## amorphous silicon lanthanum oxynitride (Si0.63La0.37O1.275N0.36)
r2SCAN+rVV10 results
remark: a learned potential made the glass; this method failed its lab check; its conductivities tend to be low
Allen-Feldman thermal conductivity at 600 K: 0.812 W/(m K)